Calculated properties

[DFT (r2SCAN)] monoclinic Ba2(O2)F2 (C2/m, #12): conventional cell volume (Z = 2) = 216.2 Å³, volume per atom = 18.02 Å³